First-principles data

triclinic BrRe₃Te₄ in P1̄, triclinic by r2SCAN+rVV10 => energy above the convex hull 0.0 meV atom⁻¹, cohesive energy (E_coh) 4.67 eV atom⁻¹, ρ 9.01 g cm⁻³, ΔEf with SOC -0.200 eV atom⁻¹
monoclinic H₂I₆Pt in C2/c, monoclinic by r2SCAN+rVV10 => energy above the convex hull 27 meV atom⁻¹, cohesive energy (E_coh) 2.23 eV atom⁻¹, ρ 5.28 g cm⁻³, ΔEf with SOC -0.051 eV atom⁻¹
trigonal TlSrYCl₆ (thallium strontium yttrium chloride) in P3̄1c, trigonal by r2SCAN+rVV10 => energy above the convex hull 61 meV atom⁻¹, cohesive energy (E_coh) 4.25 eV atom⁻¹, ρ 3.38 g cm⁻³, ΔEf with SOC -2.393 eV atom⁻¹
In2CrTeO8 in Cmmm by r2SCAN => energy above the convex hull 92 meV atom⁻¹, cohesive energy (E_coh) 4.41 eV atom⁻¹, ρ 6.34 g cm⁻³, ΔEf with SOC -1.633 eV atom⁻¹
monoclinic CsK₂Tl₃I₆ (cesium potassium thallium iodide) in C2/m, monoclinic by r2SCAN+rVV10 => energy above the convex hull 31 meV atom⁻¹, cohesive energy (E_coh) 2.73 eV atom⁻¹, ρ 4.89 g cm⁻³, ΔEf with SOC -1.145 eV atom⁻¹
monoclinic Ca₂LaO₆Sb in P2₁/c, monoclinic by r2SCAN => energy above the convex hull 64 meV atom⁻¹, cohesive energy (E_coh) 5.62 eV atom⁻¹, ρ 5.18 g cm⁻³, ΔEf with SOC -2.851 eV atom⁻¹
tetragonal Ce₂MgGe₂ (cerium magnesium germanide) in P4/mbm, tetragonal by r2SCAN (remark: One compound that might be among its lowest competing phases, Ce4MgGe4 (structure by analogy, space group Pnma, with 36 atoms in its primitive cell), went uncalculated, so the energy above the hull may be too low) => energy above the convex hull 0.0 meV atom⁻¹
monoclinic As₂O₈SrV in C2/m, monoclinic by r2SCAN+U => energy above the convex hull 30 meV atom⁻¹, ρ 4.25 g cm⁻³
triclinic CCe₃I₅ in P1̄, triclinic by r2SCAN => energy above the convex hull 0.0 meV atom⁻¹, cohesive energy (E_coh) 4.34 eV atom⁻¹, ρ 5.14 g cm⁻³, ΔEf with SOC -1.455 eV atom⁻¹
monoclinic CeCmCl₅ in P2₁/m, monoclinic by r2SCAN+U => energy above the convex hull 10 meV atom⁻¹, ρ 4.94 g cm⁻³, net magnetisation 0.00 μB per formula unit
Tl2HgCdF6 in C2/m by r2SCAN => energy above the convex hull 20 meV atom⁻¹, cohesive energy (E_coh) 3.09 eV atom⁻¹, ρ 7.97 g cm⁻³, ΔEf with SOC -1.947 eV atom⁻¹
monoclinic Sn₂O(C₄O₄)·H₂O in C2/m, monoclinic by r2SCAN+rVV10 => energy above the convex hull 324 meV atom⁻¹, cohesive energy (E_coh) 5.14 eV atom⁻¹, ρ 3.71 g cm⁻³, ΔEf with SOC -0.886 eV atom⁻¹
C10H8Cl2N2OSV in P-1 by r2SCAN+rVV10 => energy above the convex hull 263 meV atom⁻¹, cohesive energy (E_coh) 5.06 eV atom⁻¹, ρ 1.79 g cm⁻³
cubic Cr₄Se₈Si in F4̄3m, cubic by r2SCAN => energy above the convex hull 40 meV atom⁻¹, cohesive energy (E_coh) 3.71 eV atom⁻¹, ρ 5.10 g cm⁻³
orthorhombic Cs₃ScAs₂ (cesium scandium arsenide) in Ibam, orthorhombic by r2SCAN+rVV10 => energy above the convex hull 0.0 meV atom⁻¹, cohesive energy (E_coh) 2.98 eV atom⁻¹, ρ 4.15 g cm⁻³
monoclinic K₃LiHf₂S₆ (potassium lithium hafnium sulfide) in C2/m, monoclinic by r2SCAN => energy above the convex hull 0.0 meV atom⁻¹, cohesive energy (E_coh) 4.63 eV atom⁻¹, ρ 4.05 g cm⁻³, ΔEf with SOC -1.742 eV atom⁻¹